r2SCAN meta-GGA gives LiY3Tl4 [R-3m] a width of hyperbolic range of 0.00 eV and a mean interband ε2 from 800 to 2500 nm of 38.